compound	space group	method	total spin moment [μB/formula unit]
titanium oxide (Ti₃O₅)	Cc, no. 9	r2SCAN+U	0.00
iron zinc carbide (Fe₇ZnC)	I-4m2, no. 119	GGA-PBE	15.34